First-principles data

TiNiCoAl (F-43m)
functional: PBEsol+DMFT
Sommerfeld coefficient: 13.604 mJ/(mol K²)

SrTiH4 (R-3m)
functional: PBEsol+DMFT
Sommerfeld coefficient: 8.616 mJ/(mol K²)

Ti3S4Te2 (P-3m1), -2.25% biaxial strain in the (0001) plane
functional: PBEsol+DMFT
Sommerfeld coefficient: 8.919 mJ/(mol K²)

TiCu2Zn (P4/mmm), on the lattice of MnCu2Zn
functional: PBEsol+DMFT
Sommerfeld coefficient: 8.080 mJ/(mol K²)

PtNiGeSi (Pmn21)
functional: PBEsol+DMFT
Sommerfeld coefficient: 3.136 mJ/(mol K²)

CaRu2C2 (I4/mmm)
functional: PBEsol+DMFT
Sommerfeld coefficient: 4.035 mJ/(mol K²)

MgLaNi2Si2 (P-3m1)
functional: PBEsol+DMFT
Sommerfeld coefficient: 9.834 mJ/(mol K²)

TaNbWSi6(100) surface (Fmm2), 4.6 Å film
functional: PBEsol+DMFT
Sommerfeld coefficient: 14.769 mJ/(mol K²)

LiNiH3 (R-3m)
functional: PBEsol+DMFT
Sommerfeld coefficient: 1.815 mJ/(mol K²)

Mn4CoIr7 (C2)
functional: PBEsol+DMFT
remark: not the ground state
Sommerfeld coefficient: 77.40 mJ/(mol K²)

TaRuN2 (Pmm2)
functional: PBEsol+DMFT
Sommerfeld coefficient: 3.332 mJ/(mol K²)

FeCo3Ga4 (P4/mmm)
functional: PBEsol+DMFT
Sommerfeld coefficient: 41.192 mJ/(mol K²)

Nb2RhAl3(10-10) surface (P63/mmc), 4.5 Å film
functional: PBEsol+DMFT
Sommerfeld coefficient: 16.284 mJ/(mol K²)

FePdSe4 (P21/c)
functional: PBEsol+DMFT
Sommerfeld coefficient: 15.240 mJ/(mol K²)

Y3PdLi2 (P4/mmm)
functional: PBEsol+DMFT
Sommerfeld coefficient: 13.380 mJ/(mol K²)

Ni12AlP3 (P4/mmm)
functional: PBEsol+DMFT
Sommerfeld coefficient: 26.48 mJ/(mol K²)